Computed values

Calculations on BaAg2SnSe4 (space group I222) with a fit to the RPA's screening (on r2SCAN's bands) yield an inverse range of the screening of 1.20 Å⁻¹.
Calculations on tetragonal BaBeF₄ (space group I4₁/a) with r2SCAN yield a formation energy of -3.90 eV per atom.
With PBE, we obtain for Cs4SrSb2 (space group I-42d) a volume of 60.9 Å³ per atom.
With MS2, we obtain for rhombohedral B₆MgY₂ (space group R3̄m) a density of states within about 0.4 eV of the Fermi level of 0.287 states/eV per atom.